Computed values

Q: What does r²SCAN give for YPd2Ga3 (No. 63)?
A: The interband imaginary permittivity ε″ at 3 eV is 13 and the interband imaginary permittivity ε″ at 5 eV is 8.0.